compound & space group & method & reflectance (450 nm) [%] & reflectance (550 nm) [%] & reflectance (633 nm) [%] & reflectance (650 nm) [%] \\
\hline
BaAgIn4 & Cmcm & DFT (r2SCAN) & 66 & 69 & 73 & 74 \\
Ca2PdIn8 & P4/mmm & DFT (r2SCAN) & 75 & 76 & 78 & 78 \\